With r2SCAN, we obtain for NiAs-type SnCu a density of 8.14 g/cm³, an energy above competing phases of 11 meV/atom, a cohesive energy of 3.57 eV/atom and a states at Fermi level of 0.31 per eV per atom.
Calculations on La2GeTe4 [Cc] with r²SCAN+rVV10 yield a density of 6.33 g/cm³, an energy above competing phases of 139 meV/atom and a cohesive energy of 4.49 eV/atom.
Calculations on Ir8As8Te3Se5 [R3] with r²SCAN+rVV10 yield a density of 10.94 g/cm³, an energy above competing phases of 28 meV/atom and a cohesive energy of 4.96 eV/atom.
Calculations on HfTi3O5 [P-1] with r²SCAN+U yield a density of 6.24 g/cm³ and an energy above competing phases of 95 meV/atom.
With r2SCAN, we obtain for Ni7PtCuFe3 [Pmmm] a density of 10.14 g/cm³, a mean distance to the nearest neighbour of 2.480 Å, a lattice constant a of 3.533 Å, a lattice constant b of 3.588 Å, a lattice constant c of 10.81 Å and a mean distance from the Cu site to its 12 nearest neighbours of 2.594 Å.
Calculations on BeMn3Nb2 [R-3m] with PBEsol yield a density of 8.09 g/cm³, an energy above competing phases of 10 meV/atom and a states at Fermi level of 1.10 per eV per atom.
With r2SCAN, we obtain for Nb2GaNa2N5 [P3m1] a density of 5.19 g/cm³, an energy above competing phases of 53 meV/atom and a cohesive energy of 5.06 eV/atom.
Calculations on amorphous Co58Fe27Y15 with r2SCAN (remark: a learned potential made the glass) yield a density of 7.371 g/cm³ and a formation energy of 0.023 eV/atom.
Calculations on Pd3Co5 [P4/nmm] with r2SCAN yield a density of 10.16 g/cm³, an energy above competing phases of 6 meV/atom, a cohesive energy of 4.50 eV/atom and a states at Fermi level of 0.84 per eV per atom.
With r2SCAN, we obtain for Rh4MgSc3 [Im-3m] a density of 7.39 g/cm³, an energy above competing phases of 2 meV/atom, a cohesive energy of 5.42 eV/atom and a states at Fermi level of 0.30 per eV per atom.
With r2SCAN, we obtain for SrCa2O3 [P-3m1] a density of 3.985 g/cm³, a mean distance to the nearest neighbour of 2.450 Å, a lattice constant a of 3.484 Å, a lattice constant c of 8.556 Å and a mean distance from the Ca site to its 6 nearest neighbours of 2.433 Å.
With r2SCAN, we obtain for SnCd4Te5 [I4/mmm] a density of 6.949 g/cm³, a mean distance to the nearest neighbour of 3.030 Å, a lattice constant a of 4.332 Å, a lattice constant c of 30.72 Å and a mean distance from the Te site to its 6 nearest neighbours of 3.066 Å.
With r2SCAN, we obtain for NiRu3MoSi7 [Pmm2] a density of 6.132 g/cm³, a mean distance to the nearest neighbour of 2.405 Å, a lattice constant a of 3.744 Å, a lattice constant b of 8.109 Å, a lattice constant c of 5.837 Å and a mean distance from the Ru site to its 8 nearest neighbours of 2.460 Å.
With r2SCAN, we obtain for ZnRhSr [P4/nmm] a density of 6.359 g/cm³, a mean distance to the nearest neighbour of 2.770 Å, a lattice constant a of 4.306 Å, a lattice constant c of 7.209 Å and a mean distance from the Rh site to its 4 nearest neighbours of 2.547 Å.
With r2SCAN, we obtain for Cu4TlSe3 [P4/mmm] a density of 7.45 g/cm³, an energy above competing phases of 18 meV/atom, a cohesive energy of 3.40 eV/atom and a states at Fermi level of 0.35 per eV per atom.
Calculations on Be3ZnSe4 [I-42m] with r²SCAN+rVV10 yield a density of 4.63 g/cm³, an energy above competing phases of 14 meV/atom and a cohesive energy of 3.92 eV/atom.
With r²SCAN+U, we obtain for LiNiNbO4 [P4322] a density of 4.87 g/cm³ and an energy above competing phases of 45 meV/atom.
With r2SCAN, we obtain for NiW2C2 [Imm2] a density of 14.26 g/cm³, an energy above competing phases of 84 meV/atom, a cohesive energy of 7.22 eV/atom and a states at Fermi level of 0.31 per eV per atom.
With r2SCAN, we obtain for Heusler AlTiFe2 a density of 6.38 g/cm³, an energy above competing phases of 43 meV/atom and a states at Fermi level of 0.78 per eV per atom.
Calculations on ZrAl5C4 [P3m1] with r2SCAN yield a density of 3.593 g/cm³, a mean distance to the nearest neighbour of 2.081 Å, a lattice constant a of 3.182 Å, a lattice constant c of 14.45 Å and a mean distance from the Al site to its first shell of neighbours of 2.137 Å.
Calculations on SrB2TeO6 [P2_1/c] (NM calculation) with r2SCAN yield a density of 4.20 g/cm³ and a cohesive energy of 5.69 eV/atom.
With r2SCAN, we obtain for SnSe [Pmn2_1] a density of 5.55 g/cm³, an energy above competing phases of 39 meV/atom and a cohesive energy of 3.31 eV/atom. Experimentally, SnSe (Pnma) has a density of 6.179 g/cm³ and a cohesive energy of 619 kJ/mol (heats of formation).
With r2SCAN, we obtain for Ta8Hg2Zn2C7 [P-3m1] a density of 13.74 g/cm³, a cohesive energy of 6.88 eV/atom and a states at Fermi level of 0.274 per eV per atom.
With r2SCAN, we obtain for NaLuPt6Ag2B2 [Amm2] a density of 14.15 g/cm³, an energy above competing phases of 113 meV/atom, a cohesive energy of 5.29 eV/atom and a states at Fermi level of 0.16 per eV per atom.
Calculations on Zr3Te2S4 [P3m1] with r²SCAN+rVV10 yield a density of 4.76 g/cm³, an energy above competing phases of 14 meV/atom, a cohesive energy of 5.45 eV/atom and a states at Fermi level of 0.12 per eV per atom.
With r2SCAN, we obtain for FeSiP glass (atomic ratio Fe:Si:P = 59:20:21) (remark: a learned potential made the glass) a density of 6.347 g/cm³, a mean coordination of 10.935, a mean bond length of 2.515 Å and a formation energy of -0.134 eV/atom.
Calculations on SnHf7O16 [I-4m2] with PBEsol yield a density of 10.25 g/cm³ and an energy above competing phases of 55 meV/atom.
Calculations on Hf–Ta–O glass (21.9 at.% Hf, 9.8 at.% Ta and 68.3 at.% O) with r²SCAN+rVV10 (remark: a learned potential made the glass) yield a density of 9.13 g/cm³.
With r2SCAN, we obtain for Ga7C [C2/m] a density of 5.72 g/cm³, an energy above competing phases of 38 meV/atom, a cohesive energy of 3.40 eV/atom and a states at Fermi level of 0.15 per eV per atom.
With HSE06, we obtain for Zn3Be2SSe4 [R3m] a density of 4.654 g/cm³, a mean distance to the nearest neighbour of 2.301 Å, a lattice constant a of 3.832 Å, a lattice constant c of 47.31 Å and a mean distance from the Be site to its 4 nearest neighbours of 2.279 Å.
With r2SCAN, we obtain for Sn4AuRb3 [Pmmn] a density of 4.85 g/cm³, an energy above competing phases of -46 meV/atom and a cohesive energy of 2.73 eV/atom.
Calculations on VTiB4 [Immm] with r2SCAN yield a density of 4.842 g/cm³, a mean distance to the nearest neighbour of 1.931 Å, a lattice constant a of 3.007 Å, a lattice constant b of 5.202 Å, a lattice constant c of 6.228 Å and a mean distance from the Ti site to its 12 nearest neighbours of 2.332 Å.